Calculated properties

r2SCAN + spin-orbit coupling run on Ba3Hf2O5S2 in I4/mmm, electrons finished: S at carrier concentration 1e+18 cm⁻³ and T = 600 K = -626 uV/K, S at carrier concentration 1e+19 cm⁻³ and T = 600 K = -428 uV/K, S at carrier concentration 1e+20 cm⁻³ and T = 600 K = -234 uV/K, S at carrier concentration 1e+21 cm⁻³ and T = 600 K = -82 uV/K
r2SCAN run on (10-14)-oriented ordered Mg0.5Zn0.5O surface in No. 166, MgZnO2 termination above MgZnO2 finished: offset of the empty surface band minimum below the bulk CBM = 0.29 eV, mean of the two principal surface stresses (tension positive) = 3.9 N/m
r2SCAN run on Pd4Cu3Al in I4/mmm (remark: metallic, and in good metals electrons carry most of the heat) finished: K/G = 3.27, longitudinal wave speed c_L = 4.97 km s⁻¹, shear wave velocity = 2.32 km s⁻¹, average sound velocity = 2.61 km s⁻¹, Debye temperature θ_D = 328 K, minimum phonon thermal conductivity = 0.95 W/(m·K)
r2SCAN run on Cd3Cu3TeS3Se2 in No. 8 finished: mean distance between the copper site and the 4 closest atoms = 2.382 Å
r2SCAN run on La2Pd3Ge5 in Ibam finished: compression modulus = 106 GPa
r2SCAN with HSE06 band edges run on Ru3Al2Si3 in No. 2, interstitial Al (Al_i), in the growth limit that most favours this defect (remark: further charges may be stable) finished: formation energy ΔE_f with the Fermi level at the center of the bandgap = 3.04 eV
r2SCAN run on CuMnSe2 in P-4m2 finished: ε″ (interband, 3 eV) = 5.8, ε″ (interband, 5 eV) = 5.0
HSE06 run on CeTeO5 in C2/c finished: calculated lowest direct bandgap = 3.10 eV, calculated E_g (with SOC) = 2.94 eV, calculated min. direct gap (incl. SOC) = 3.00 eV
MS1 run on Ba3La in No. 65 finished: calculated electronic band gap = 0.0 eV
r2SCAN + spin-orbit coupling run on gallium arsenide in No. 136, hole carriers (remark: The undoped crystal's own electrons and holes change the coefficient by 10 μV/K or more up to 10¹⁸ per cm³ at 900 K, and the second set's often at heavier doping and lower temperature too. Those values hang on the gap, and on giving electrons and holes the same relaxation time. r2SCAN usually makes a gap too narrow. HSE06 gives these bands a gap of 1.24 eV) finished: maximum power factor per unit relaxation time (PF/τ) at 300 K = 5.0 ×10¹⁰ W/(m K² s), maximum power factor per unit relaxation time (PF/τ) at 600 K = 19 ×10¹⁰ W/(m K² s), maximum power factor per unit relaxation time (PF/τ) at 900 K = 41 ×10¹⁰ W/(m K² s)
r2SCAN+rVV10 run on NaGe3SbTe5 in No. 160, 121Sb nuclear gamma resonance (NGR) spectrum finished: Sb isomer shift relative to InSb = -6.68 mm/s, Mössbauer quadrupole coupling of antimony = -1.43 mm/s, electric field gradient V_zz at Sb = 3.26 ×10²¹ V/m², antimony electric field gradient (EFG) asymmetry parameter = 0.00
r2SCAN run on LaRh3Zn2 in P6/mmm finished: partial DOS of La 5d states at E_F per eV and La atom = 0.38, partial DOS of La 4f states at E_F per eV and La atom = 0.042, partial DOS of Rh 4d states at E_F per eV and Rh atom = 0.64, partial DOS of Zn 3d states at E_F per eV and Zn atom = 0.023